Pt8Co (#71) by r²SCAN → cell volume 269.5 Å³, number of formula units Z 2
MoN (I4/mmm) by r²SCAN+D3(BJ) → conventional cell volume (8 atoms) 91.76 Å³, volume per atom 11.47 Å³
Ga3PtMg3Ge2 (#189) by r²SCAN-L → unit cell volume (9 atoms) 158.7 Å³
CdBiAs (P1) by r²SCAN+rVV10 → volume of the conventional unit cell (6 atoms) 164.2 Å³
CaMg(AsO4)F (C2/c) by r²SCAN → unit-cell volume (32 atoms) 388.5 Å³
GaAl3In2P3As3 (#1) by GGA-PBEsol → unit cell volume 277.8 Å³, number of formula units Z 1
Fe2Ga2S5 (P-3m1) by r²SCAN+rVV10 → unit cell volume 170.1 Å³, number of formula units Z 1, volume per atom 18.90 Å³
ordered Ta2W0.5Mo0.5 (#123) by r²SCAN+SOC → unit-cell volume (6 atoms) 103.1 Å³, volume per atom 17.18 Å³
CsTaSe3 (P63mc) by GGA-PBEsol → conventional cell volume (Z = 2) 294.7 Å³, volume per atom 29.47 Å³
Cd2C (#225) by GGA-PBEsol → volume of the unit cell 194.2 Å³, number of formula units Z 4
Ge3Si2O25P6 (#163) by HSE → unit cell volume (72 atoms) 919.4 Å³
Zr3S2Se4 (#146) by DFT-LDA → unit cell volume (hexagonal axes) 618.5 Å³, number of atoms in the cell 27
Na2In3Br5 (C2/m) by r²SCAN+SOC → unit cell volume (20 atoms) 642.3 Å³
KCl2 (#12) by r²SCAN → volume of the unit cell 384.0 Å³, number of formula units Z 4
ZnMn2Hf2 (#71) by r²SCAN → volume of the unit cell 158.5 Å³, number of formula units Z 2
half-Heusler BiNiZr by r²SCAN → unit cell volume (Z = 4) 243.0 Å³
V5Fe3O12 (#146) by r²SCAN+U → volume of the unit cell (hexagonal axes) 609.6 Å³, number of atoms in the cell 60, volume per atom 10.16 Å³
ThYTlTe4 (#10) by r²SCAN+rVV10 → unit cell volume 512.1 Å³, number of atoms in the cell 14
VP2 (#191) by GGA-PBE → cell volume V (3 atoms) 39.46 Å³
Y3FeAlS7 (P63) by r²SCAN → volume of the unit cell (24 atoms) 492.7 Å³
C5H8LiNO4 (#1) by r²SCAN+rVV10 → volume of the conventional unit cell 305.5 Å³, number of atoms in the cell 38, volume per atom 8.040 Å³
HfSn3S8 (I-42m) by GGA-PBE → unit-cell volume (Z = 2) 533.7 Å³, volume per atom 22.24 Å³
CuCrNb4B4 (#83) by DFT-LDA → unit cell volume 110.2 Å³, number of formula units Z 1
Cu3Na3O2Te (#166) by r²SCAN → unit cell volume (hexagonal axes) 475.2 Å³, number of formula units Z 3